hexagonal Ti₆Si₂B in P6̄2m, dilute Rh impurity
functional: r²SCAN
remark: it replaces Si
heat of solution at saturation: 1.05 eV
change of volume: 1.8 Å³ per solute atom